First-principles data

Task: estimate the hybrid DFT (HSE06) result for Pb3C2Ge (Imm2, #44).
Answer: volume of the unit cell (12 atoms) 265.8 Å³

Q: What does DFT (PBEsol) give for AlGa3N4 (Pm-3m)?
A: The volume of the unit cell is 73.20 Å³ and the number of atoms in the cell is 8.

Task: estimate the DFT (r2SCAN) result for Zn2CdHgSe4 (I-42m).
Answer: volume of the unit cell 412.4 Å³ and number of formula units Z 2

Task: estimate the PET-OMAD-S+D3(BJ) (machine-learned potential) result for Mg2Al2Te4Se (P-3m1).
Answer: volume of the unit cell (9 atoms) 239.5 Å³ and volume per atom 26.61 Å³

Q: What does DFT (PBE) give for the tantalum niobium oxide TaNbO5 (P-6m2, #187)?
A: The volume of the unit cell is 147.8 Å³, the number of atoms in the cell is 7 and the volume per atom is 21.12 Å³.

Q: What does DFT (r2SCAN) give for the tungsten molybdenum oxide W3MoO12 (I4mm, #107)?
A: The volume of the unit cell (32 atoms) is 449.2 Å³.

Q: What does MACE-MPA-0+D3(BJ) (machine-learned potential) give for La2GeBr2 (R-3m, #166)?
A: The volume of the unit cell (hexagonal axes, 15 atoms) is 510.2 Å³.

Q: What does PET-OMAD-S (machine-learned potential) give for Au4In7Sn (P-43m)?
A: The volume of the unit cell (Z = 1) is 281.5 Å³.

Q: What does PET-OMat-S (machine-learned potential) give for CrIr6Pd (P4/mmm)?
A: The volume of the unit cell is 113.8 Å³, the number of formula units Z is 1 and the volume per atom is 14.22 Å³.

Q: What does r2SCAN+rVV10 give for Rb2TlBiF6 (R3)?
A: The volume of the unit cell (hexagonal axes, Z = 3) is 616.5 Å³.

Q: What does r2SCAN+D3(BJ)-ATM give for Se (P3_121, #152) (remark: doubtful: it relaxed to a cell whose proportions differ from the given one's by over 8%)?
A: The volume of the unit cell (3 atoms) is 82.39 Å³.

Q: What does DFT (r2SCAN) give for the magnesium cobalt phosphide MgCo2P2 (I4/mmm, #139)?
A: The volume of the unit cell is 126.9 Å³, the number of atoms in the cell is 10 and the volume per atom is 12.69 Å³.

Q: What does DFT (PBEsol) give for the indium gallium aluminum antimonide In3GaAl2Sb6 (Pmm2, #25)?
A: The volume of the unit cell is 379.8 Å³ and the number of formula units Z is 1.

Task: estimate the DFT (r2SCAN) result for rock-salt BaO (Fm-3m, #225).
Answer: volume of the unit cell 170.5 Å³, number of atoms in the cell 8 and volume per atom 21.31 Å³

Q: What does PET-MAD-S 1.6 (machine-learned potential) give for SiPb (I-4m2, #119)?
A: The volume of the unit cell is 97.99 Å³ and the number of formula units Z is 2.

Task: estimate the r2SCAN+rVV10 result for KNiSe2 (R-3m).
Answer: volume of the unit cell (hexagonal axes) 263.2 Å³ and number of formula units Z 3